Simulation summary

glassy Al0.59Si0.26Zr0.15O1.705
functional: r2SCAN+rVV10
remark: a learned potential made the glass
minimum thermal conductivity κ_min at room temperature from the Cahill model: 1.3 W m⁻¹ K⁻¹
Cahill-Pohl lower limit to the thermal conductivity at high T: 1.6 W m⁻¹ K⁻¹
longitudinal speed of sound: 7.00 km/s
transverse sound speed c_T: 3.85 km/s

glassy Ga0.14As0.24Sb0.14Se0.48
functional: r2SCAN+rVV10
remark: a learned potential made the glass; its conductivities tend to be high
minimum thermal conductivity κ_min at room temperature from the Cahill model: 0.31 W m⁻¹ K⁻¹
Cahill-Pohl lower limit to the thermal conductivity at high T: 0.32 W m⁻¹ K⁻¹
longitudinal speed of sound: 2.55 km/s
transverse sound speed c_T: 1.39 km/s

glassy Ta0.43Zr0.35La0.22O2.105
functional: r2SCAN+rVV10
remark: a learned potential made the glass
minimum thermal conductivity κ_min at room temperature from the Cahill model: 0.85 W m⁻¹ K⁻¹
Cahill-Pohl lower limit to the thermal conductivity at high T: 0.94 W m⁻¹ K⁻¹
longitudinal speed of sound: 4.69 km/s
transverse sound speed c_T: 2.40 km/s

glassy SiOxNy (O:N = 60:40)
functional: r2SCAN+rVV10
remark: a learned potential made the glass
minimum thermal conductivity κ_min at room temperature from the Cahill model: 1.4 W m⁻¹ K⁻¹
Cahill-Pohl lower limit to the thermal conductivity at high T: 1.8 W m⁻¹ K⁻¹
longitudinal speed of sound: 8.04 km/s
transverse sound speed c_T: 4.76 km/s

glassy C-Si-H (31 at.% Si and 29 at.% H, balance C, mass density 1.736 g cm⁻³)
functional: r2SCAN+rVV10
remark: a learned potential made the glass
minimum thermal conductivity κ_min at room temperature from the Cahill model: 1.3 W m⁻¹ K⁻¹
Cahill-Pohl lower limit to the thermal conductivity at high T: 1.6 W m⁻¹ K⁻¹
longitudinal speed of sound: 7.28 km/s
transverse sound speed c_T: 4.55 km/s

glassy Ba0.4Hf0.3Zr0.3O1.6
functional: r2SCAN+rVV10
remark: a learned potential made the glass
minimum thermal conductivity κ_min at room temperature from the Cahill model: 0.69 W m⁻¹ K⁻¹
Cahill-Pohl lower limit to the thermal conductivity at high T: 0.74 W m⁻¹ K⁻¹
longitudinal speed of sound: 4.23 km/s
transverse sound speed c_T: 2.18 km/s

glassy SiCaOxNy (Si:Ca = 79:21, O:N = 68:32)
functional: r2SCAN+rVV10
remark: a learned potential made the glass
minimum thermal conductivity κ_min at room temperature from the Cahill model: 1.2 W m⁻¹ K⁻¹
Cahill-Pohl lower limit to the thermal conductivity at high T: 1.5 W m⁻¹ K⁻¹
longitudinal speed of sound: 6.96 km/s
transverse sound speed c_T: 3.99 km/s

amorphous Ge40Te37Se23
functional: r2SCAN+rVV10
remark: a learned potential made the glass; its conductivities tend to be high
minimum thermal conductivity κ_min at room temperature from the Cahill model: 0.29 W m⁻¹ K⁻¹
Cahill-Pohl lower limit to the thermal conductivity at high T: 0.29 W m⁻¹ K⁻¹
longitudinal speed of sound: 2.46 km/s
transverse sound speed c_T: 1.35 km/s

glassy Bi0.58Nb0.42O1.92
functional: r2SCAN+rVV10
remark: a learned potential made the glass
minimum thermal conductivity κ_min at room temperature from the Cahill model: 0.60 W m⁻¹ K⁻¹
Cahill-Pohl lower limit to the thermal conductivity at high T: 0.62 W m⁻¹ K⁻¹
longitudinal speed of sound: 3.34 km/s
transverse sound speed c_T: 1.85 km/s

glassy Si0.56Mg0.39Ti0.05O1.61
functional: r2SCAN+rVV10
remark: a learned potential made the glass
minimum thermal conductivity κ_min at room temperature from the Cahill model: 1.2 W m⁻¹ K⁻¹
Cahill-Pohl lower limit to the thermal conductivity at high T: 1.4 W m⁻¹ K⁻¹
longitudinal speed of sound: 6.41 km/s
transverse sound speed c_T: 3.57 km/s